{"compound": "monoclinic Ga5As3Sb2", "space_group": "C2", "method": "PBE", "unit cell volume [Å³]": 522.5, "number of formula units Z": 2}